First-principles data

With HSE06+D3(BJ), we obtain for ordered SnS0.5Te0.5Se (Cm) a theoretical minimum direct band gap of 2.067 eV and a hole effective mass m_h* harmonically averaged over directions of 0.505 m0.
With r2SCAN, we obtain for intermetallic La3Au2Al4 (C2/m) a ΔE_f of -0.66 eV/atom.